Task: estimate the DFT (PBE) result for ordered Cd0.5Zn0.5O (P3m1) (-2.25% biaxial strain in the (0001) plane).
Answer: energy relative to the unstrained structure 7.383 meV atom⁻¹ and mean in-plane normal stress in the tension-positive convention -3.584 GPa

Task: estimate the vdW-DF-C09 result for rock-salt indium monotelluride (-2% biaxial strain in the (111) plane) (remark: doubtful).
Answer: energy relative to the unstrained structure 4.668 meV atom⁻¹

Q: What does PET-OMAD-S (machine-learned potential) give for YBaAs (I4/mmm) (-1% biaxial strain in the (110) plane)?
A: The energy relative to the unstrained structure is 2.647 meV atom⁻¹ and the mean in-plane normal stress in the tension-positive convention is -1.528 GPa.

Q: What does PBE+D3(BJ) give for ZnTe (zinc telluride) (+1.6% biaxial strain in the (001) plane)?
A: The energy relative to the unstrained structure is 2.738 meV atom⁻¹ and the mean in-plane normal stress in the tension-positive convention is 0.941 GPa.

Q: What does rigid-ion Morse (force field) give for zinc aluminate spinel (+1.6% uniaxial strain along [001])?
A: The energy relative to the unstrained structure is 1.036 meV atom⁻¹ and the applied uniaxial stress (σ > 0 for tension) is 2.263 GPa.

Task: estimate the GFN1-xTB (tight binding) result for InP (indium phosphide) (+2.4% uniaxial strain along [111], other dimensions held).
Answer: energy relative to the unstrained structure 5.221 meV atom⁻¹ and applied uniaxial stress (σ > 0 for tension) 2.611 GPa

Q: What does DFT (PBEsol) give for LiI (P63mc) (+1.5% shear strain between [11-20] and [0001])?
A: The energy relative to the unstrained structure is 0.095 meV atom⁻¹ and the tangential stress is 0.063 GPa.

Q: What does MACE-MPA-0 (machine-learned potential) give for SnCdCu2O4 (C2/m) (+1.5% biaxial strain in the (001) plane)?
A: The energy relative to the unstrained structure is 3.933 meV atom⁻¹ and the mean in-plane normal stress in the tension-positive convention is 2.835 GPa.

Q: What does PW91 give for ZnCdMg2O4 (P4mm) (-0.8% uniaxial strain along [110])?
A: The energy relative to the unstrained structure is 0.362 meV atom⁻¹ and the applied uniaxial stress (σ > 0 for tension) is -1.296 GPa.

Task: estimate the PET-MAD-S 1.6 (machine-learned potential) result for B1 lead selenide (-0.8% biaxial strain in the (001) plane).
Answer: energy relative to the unstrained structure 1.431 meV atom⁻¹ and mean in-plane normal stress in the tension-positive convention -1.013 GPa

Q: What does PET-OMat-S (machine-learned potential) give for tetragonal YC2 (I4/mmm) (-3% uniaxial strain along [001])?
A: The energy relative to the unstrained structure is 19.25 meV atom⁻¹ and the applied uniaxial stress (σ > 0 for tension) is -15.85 GPa.

Q: What does DFT (r2SCAN) give for LiF (lithium fluoride) (+3% uniaxial strain along [001], other dimensions held)?
A: The energy relative to the unstrained structure is 1.951 meV atom⁻¹ and the applied uniaxial stress (σ > 0 for tension) is 3.834 GPa.

Task: estimate the r2SCAN+D3(BJ) result for SiC (Cmmm) (+6.75% shear strain between [010] and [100]).
Answer: energy relative to the unstrained structure 3.090 meV atom⁻¹ and tangential stress 1.091 GPa

Q: What does GFN1-xTB (tight binding) give for ordered Sn0.25Si0.75 (P-4m2) (+2% biaxial strain in the (110) plane)?
A: The energy relative to the unstrained structure is 6.162 meV atom⁻¹ and the mean in-plane normal stress in the tension-positive convention is 2.018 GPa.

Q: What does MACE-MPA-0+D3(BJ) (machine-learned potential) give for orthorhombic silicon disulfide (+2.4% uniaxial strain along [100])?
A: The energy relative to the unstrained structure is 0.326 meV atom⁻¹ and the applied uniaxial stress (σ > 0 for tension) is 0.166 GPa.

Q: What does vdW-DF-cx give for Zr3Sc (Pm-3m) (+3.38% shear strain between [110] and [001]) (remark: doubtful: it includes the strain energy of another functional's geometry)?
A: The energy relative to the unstrained structure is 3.602 meV atom⁻¹.